DFT results

* Cu3ErPb2Sr2O8 (space group P4/mmm): r2SCAN+U cell volume V (16 atoms) 227.5 Å³, volume per atom 14.22 Å³
* AgCuPt12Zr2 (space group I4/mmm): PET-OMAD-S (machine-learned potential) cell volume V 489.9 Å³, number of atoms in the cell 32, volume per atom 15.31 Å³
* BiBaS2F (space group P4/nmm): hybrid DFT (HSE06) cell volume V (Z = 2) 248.2 Å³
* ScSiGe (space group Cmcm): DFT (PBEsol) cell volume V 205.8 Å³, number of atoms in the cell 12, volume per atom 17.15 Å³
* CoHfYAs2 (space group P63mc): PET-OMat-S+D3(BJ) (machine-learned potential) cell volume V (Z = 2) 182.1 Å³, volume per atom 18.21 Å³
* C13H8F2O (space group C2/c): r2SCAN+rVV10 cell volume V (96 atoms) 952.3 Å³, volume per atom 9.920 Å³
* Rb3AsS4 (space group I-43m): hybrid DFT (HSE06) cell volume V 522.2 Å³, number of formula units Z 2
* Cu2Ca (space group Imma): hybrid DFT (HSE06) cell volume V (Z = 4) 230.8 Å³
* Ti2ZrHfO8 (space group Pmmm): SevenNet-l3i5 (machine-learned potential) cell volume V 143.3 Å³, number of formula units Z 1
* VNb2O4 (space group Pnnm): r2SCAN+U cell volume V (Z = 2) 161.4 Å³
* Zn2SnGeO6 (space group R3): DFT-LDA cell volume V (hexagonal axes) 302.8 Å³, number of formula units Z 3
* rocksalt InAs (space group Fm-3m): DFT-LDA cell volume V (Z = 4) 177.4 Å³
* Lu2CCl2 (space group C2/m): rev-vdW-DF2 cell volume V (10 atoms) 200.9 Å³
* Mo2SSe3 (space group P-1): r2SCAN+rVV10 cell volume V 248.4 Å³, number of formula units Z 2
* orthorhombic PbSrO3: LAK cell volume V (20 atoms) 305.0 Å³
* Cs2SeF2Br3Cl (space group Fmm2): DFT (PBEsol) cell volume V (36 atoms) 1112 Å³
* NbHf3CN3 (space group Immm): r2SCAN+SOC cell volume V (Z = 2) 185.1 Å³
* SnAl2Te (space group I-42d): DFT (r2SCAN) cell volume V (Z = 4) 485.5 Å³
* zincblende AlSb: revPBE cell volume V (Z = 4) 247.4 Å³, volume per atom 30.93 Å³
* SnNi2Tb2 (space group Immm): DFT (r2SCAN) cell volume V 198.3 Å³, number of formula units Z 2
* Sr4Bi2O (space group I4mm): r2SCAN+rVV10 cell volume V (14 atoms) 437.2 Å³
* GaSmO3 (space group R-3c): DFT (r2SCAN) cell volume V (hexagonal axes, Z = 6) 337.2 Å³
* AlAuS2 (space group I-42d): DFT (r2SCAN) cell volume V 333.3 Å³, number of atoms in the cell 16
* Ba2CP2Br2 (space group C2/m): PET-MAD-S 1.6 (machine-learned potential) cell volume V 471.3 Å³, number of formula units Z 2
* Zn2Pd3Mg3 (space group Immm): mBEEF cell volume V 243.8 Å³, number of formula units Z 2, volume per atom 15.24 Å³
* Au2BiSe (space group R-3m): HISS cell volume V (hexagonal axes, Z = 3) 272.0 Å³
* PtNi4Fe (space group Amm2): EAM (force field) cell volume V (12 atoms) 135.6 Å³
* TaSe2 (space group R-3m): r2SCAN+D3(BJ) cell volume V (hexagonal axes, 18 atoms) 400.0 Å³
* AgCuAu2Sn2 (space group Immm): PET-OMat-S (machine-learned potential) cell volume V (Z = 2) 238.0 Å³
* Ba2N (space group R-3m): DFT (r2SCAN) cell volume V (hexagonal axes) 318.9 Å³, number of formula units Z 3, volume per atom 35.43 Å³
* WMoRh2 (space group Pmmm): HISS cell volume V 56.88 Å³, number of atoms in the cell 4
* GeSnO4 (space group P21/c): rigid-ion Morse (force field) cell volume V 127.4 Å³, number of atoms in the cell 12